DFT results

Task: estimate the r²SCAN result for GaP₃O₉ (gallium metaphosphate) (space group No. 9).
Answer: shear modulus 53.9 GPa, Young's modulus 129 GPa, Poisson ratio 0.19, density 3.26 g/cm³, hydrostatic bulk modulus 67.6 GPa and universal anisotropy index 0.25

Task: estimate the r²SCAN result for CaPt₂O₆ (space group No. 162).
Answer: shear modulus 44.6 GPa, Young's modulus 118 GPa, Poisson ratio 0.32, density 7.52 g/cm³, hydrostatic bulk modulus 93.1 GPa and universal anisotropy index 0.79

Q: What does r²SCAN give for La₂CuSi₃ (space group No. 69)?
A: The shear modulus is 68.9 GPa, the Young's modulus is 166 GPa, the Poisson ratio is 0.21, the density is 5.49 g/cm³, the hydrostatic bulk modulus is 92.7 GPa and the universal anisotropy index is 0.14.

Task: estimate the r²SCAN result for ScGeSi (space group No. 63).
Answer: shear modulus 67.6 GPa, Young's modulus 162 GPa, Poisson ratio 0.20, density 4.56 g/cm³, hydrostatic bulk modulus 86.5 GPa and universal anisotropy index 0.58

Task: estimate the r²SCAN+rVV10 result for Mo₂SeS₃ (space group No. 187).
Answer: shear modulus 38 GPa and Young's modulus 94 GPa

Task: estimate the r²SCAN+U result for CaMnTeO6 (space group P312).
Answer: shear modulus 61.0 GPa, Young's modulus 156 GPa, Poisson ratio 0.28, density 4.74 g/cm³, hydrostatic bulk modulus 106 GPa and universal anisotropy index 0.85

Q: What does r²SCAN+rVV10 give for C14H13N5OZn (space group P-1)?
A: The shear modulus is 5.2 GPa, the Young's modulus is 13.8 GPa, the Poisson ratio is 0.34, the density is 1.72 g/cm³, the hydrostatic bulk modulus is 14.2 GPa and the universal anisotropy index is 2.9.

Q: What does r²SCAN give for MgZr₃Mn₂ (space group No. 123)?
A: The shear modulus is 42.6 GPa, the Young's modulus is 107 GPa, the Poisson ratio is 0.26, the density is 5.54 g/cm³, the hydrostatic bulk modulus is 73.5 GPa and the universal anisotropy index is 0.91.